Within r2SCAN meta-GGA, WCaB4 in Pbam is found to have a density of 7.02 g/cm^3, an E_compound − E_competing phases of 49 meV atom⁻¹, a cohesion energy of 6.18 eV per atom and a Fermi-level density of states of 0.08 per eV per atom.